{"formula": "tetragonal Tl4Mg3F10", "sg": "I4/mmm, no. 139", "xc": "BSE on r2SCAN", "X-ray linear dichroism (XLD) at the fluorine K edge [Mb]": 1.59, "E_CBM − E_peak for the first F K-edge XANES peak (BSE) [eV]": 0.3}
{"formula": "tetragonal xenon difluoride", "sg": "I4/mmm, no. 139", "xc": "BSE on r2SCAN", "X-ray linear dichroism (XLD) at the fluorine K edge [Mb]": 7.91, "E_CBM − E_peak for the first F K-edge XANES peak (BSE) [eV]": 4.6}